According to r²SCAN+rVV10, Tl3Sb2AsTe6 (space group C2/m) has an enthalpy of formation of -0.2 eV/atom.
According to DFT-r2SCAN, La6OsO12 (space group R-3) has an enthalpy of formation of -3.2 eV/atom.